{"compound": "Bi2O2Te", "space_group": "I4/mmm", "method": "r2SCAN", "vibrational contribution to the free energy at 50 K [meV atom⁻¹]": 32, "vibrational contribution to the free energy at 100 K [meV atom⁻¹]": 26, "vibrational contribution to the free energy at 200 K [meV atom⁻¹]": 2, "vibrational contribution to the free energy at 298 K [meV atom⁻¹]": -32, "vibrational contribution to the free energy at 600 K [meV atom⁻¹]": -178, "vibrational contribution to the free energy at 1000 K [meV atom⁻¹]": -431}
{"compound": "Zr2Se3S3", "space_group": "Pm", "method": "r2SCAN+rVV10", "vibrational contribution to the free energy at 50 K [meV atom⁻¹]": 36, "vibrational contribution to the free energy at 100 K [meV atom⁻¹]": 33, "vibrational contribution to the free energy at 200 K [meV atom⁻¹]": 16, "vibrational contribution to the free energy at 298 K [meV atom⁻¹]": -11, "vibrational contribution to the free energy at 600 K [meV atom⁻¹]": -135, "vibrational contribution to the free energy at 1000 K [meV atom⁻¹]": -360}